First-principles data

* PtAg3Cl2F6 (C2/m, no. 12): r2SCAN meta-GGA net spin magnetic moment including spin–orbit interaction 0.00 μB per formula unit